Calculated properties

When Ca2PtAu3Ga4 [P-4m2] is calculated with DFT-r2SCAN, the unit-cell volume is 198.0 Å³ and the number of formula units Z is 1.
We ran MACE-MPA-0 (machine-learned potential) on triclinic HgZn2CdS3Se [P1] and found that its volume of the unit cell is 386.0 Å³, its number of formula units Z is 2 and its volume per atom is 24.12 Å³.
When cubic Cd2MgSr [Fm-3m] is calculated with DFT-r2SCAN, the volume of the conventional unit cell is 423.4 Å³, the number of atoms in the cell is 16 and the volume per atom is 26.46 Å³.
When hexagonal BaHOI [P6_3mc] is calculated with SG4, the unit cell volume (Z = 2) is 203.6 Å³ and the volume per atom is 25.45 Å³.
We ran DFT-r2SCAN on cubic RuSi2 [Fm-3m] and found that its unit cell volume is 179.0 Å³ and its number of formula units Z is 4.
When triclinic Na4SiO4 [P-1] is calculated with DFT-r2SCAN, the volume of the unit cell (18 atoms) is 227.2 Å³.
We ran DFT-r2SCAN on rhombohedral PdIrLi2 [R-3m] and found that its unit cell volume (hexagonal axes, Z = 6) is 321.1 Å³.
When triclinic GaAuTe2 [P1] is calculated with vdW-DF-cx, the cell volume V (4 atoms) is 107.8 Å³.
When tetragonal SiHfO4 [P4/nbm] is calculated with PET-OMat-S (machine-learned potential), the volume of the conventional unit cell is 117.2 Å³, the number of formula units Z is 2 and the volume per atom is 9.769 Å³.
When Heusler TiCo2Al [Fm-3m] is calculated with EAM (force field), the cell volume V (16 atoms) is 221.0 Å³.
We ran DFT-r2SCAN on cubic Co7Mn4As6 [Im-3m] and found that its unit cell volume (Z = 2) is 457.6 Å³ and its volume per atom is 13.46 Å³.
When monoclinic MoNiO3 [Pm] is calculated with r2SCAN+U, the unit cell volume is 215.6 Å³ and the number of atoms in the cell is 20.
When L12 PbPt3 [Pm-3m] is calculated with DFT-PBEsol, the cell volume V (4 atoms) is 67.33 Å³.
When monoclinic Ge2Si5C [Pm] is calculated with DFT-PBE, the unit cell volume is 147.3 Å³ and the number of formula units Z is 1.
We ran DFT-r2SCAN on KTi3Mo10S26 [Pm] and found that its conventional cell volume (Z = 1) is 975.6 Å³ and its volume per atom is 24.39 Å³.
When hexagonal AlLu2 [P6_3/mmc] is calculated with r2SCAN+rVV10, the unit cell volume (Z = 2) is 142.3 Å³ and the volume per atom is 23.72 Å³.